Task: estimate the r2SCAN+rVV10 result for K3Mg2Cl6F (I4/mmm).
Answer: hull distance 28 meV per atom, cohesive energy 3.73 eV/atom and crystallographic density Dx 2.30 g/cm³

Task: estimate the HSEsol result for Rb4GeP4Se12 (Pca2_1).
Answer: heat of formation -0.63 eV/atom

Task: estimate the r2SCAN result for Pt2YSi2 (P4/nmm).
Answer: F_vib including zero-point energy at 50 K 35 meV per atom, F_vib including zero-point energy at 100 K 31 meV per atom, F_vib including zero-point energy at 200 K 12 meV per atom, F_vib including zero-point energy at 298 K -17 meV per atom, F_vib including zero-point energy at 600 K -149 meV per atom and F_vib including zero-point energy at 1000 K -382 meV per atom

Q: What does r2SCAN give for AuCo2Y5 (I4/mcm)?
A: The heat of formation is -0.29 eV/atom.

Q: What does HSE12s give for ZnPtHfMg (F-43m)?
A: The lowest zone-center optical phonon frequency (negative if imaginary) is 91.57 cm^-1.

Q: What does r2SCAN + spin-orbit coupling give for hole transport in In3CuSb2Te2 (P-4m2) (remark: The undoped crystal's own electrons and holes change the coefficient by 10 μV/K or more up to 10¹⁹ per cm³ at 300 K, up to 10¹⁹ at 600 K and up to 10²⁰ at 900 K, and the second set's often at heavier doping and lower temperature too. Those values, of which some even have their sign reversed, hang on the gap, and on giving electrons and holes the same relaxation time. r2SCAN usually makes a gap too narrow)?
A: The thermopower at 900 K for a doping level of 1e+18 cm⁻³ is -101 μV/K, the thermopower at 900 K for a doping level of 1e+19 cm⁻³ is -18 μV/K, the thermopower at 900 K for a doping level of 1e+20 cm⁻³ is 183 μV/K and the thermopower at 900 K for a doping level of 1e+21 cm⁻³ is 78 μV/K.

Q: What does r2SCAN give for SrLiPO4 (P6_1)?
A: The average QTAIM charge of Li is 0.90 e, the average QTAIM charge of Sr is 1.69 e, the average QTAIM charge of P is 3.86 e and the average QTAIM charge of O is -1.61 e.

Q: What does r2SCAN give for Mn2FeCo (F-43m)?
A: The plasma frequency is 4.78 eV, the Fermi velocity vF (rms) is 3.61 ×10⁵ m/s, the product of resistivity and mean free path is 8.80 ×10⁻¹⁶ Ω m² and the current spin polarization is 57 %.

Task: estimate the r2SCAN result for RuNi3B2 (C2/m).
Answer: smallest boron–boron separation d_min 1.88 angstrom, distance between the nearest nickel and boron atoms 2.00 angstrom and distance between the nearest ruthenium and boron atoms 2.22 angstrom

Task: estimate the HSEsol result for CdCu2SiTe2Se2 (Fmm2).
Answer: calculated Eg 1.18 eV

Task: estimate the r2SCAN result for the WNbBa2N5 (100) surface (Cmc2_1) (top layer WNbBa2N5, then WNbBa2N5, from the bulk band edges).
Answer: conduction band minimum below the vacuum level 2.00 eV

Task: estimate the r2SCAN+DMFT at 600 K with a fixed double counting, paramagnetic result for Nb4Fe3Ge (Im-3m) (double counting: fixed, bands: r2scan, kelvin: 600).
Answer: DMFT gap in the paramagnetic phase 0.0 eV, maximum single-axis long-lived local moment of the paramagnetic phase from DMFT 1.60 μ_B and max. local √⟨m_z²⟩ (DMFT) 2.14 μ_B

Q: What does r2SCAN + spin-orbit coupling give for PtK4P2S8 (P-1)?
A: The spin-splitting energy ΔE (VB) is 0.00 meV, the valence-band spin-splitting coefficient α is 0.00 eV Å, the spin-orbit-induced spin splitting in the conduction band is 0.00 meV and the linear spin-splitting coefficient of the conduction band is 0.00 eV Å.

Q: What does r2SCAN+rVV10 shifted to the HSE06 gap give for AcH2At (P-3m1)?
A: The static refractive index n(0) is 2.28, the electronic dielectric constant is 5.18, the RI at 589 nm is 2.39, the birefringence Δn at long wavelengths is 0.022, the optical birefringence at 589 nm is 0.026 and the reciprocal dispersive power is 16.

Q: What does HSE06 give for the Ga4CdSb4S (01-120) surface (R3m) (top layer CdS, then Ga4Sb4, from the bulk band edges)?
A: The valence band maximum below the vacuum level is 4.79 eV.

Task: estimate the r2SCAN result for FeMnSrC2 (I-4m2).
Answer: volume scaling exponent of the magnetic moment 1.65 and hydrostatic bulk modulus 94.0 GPa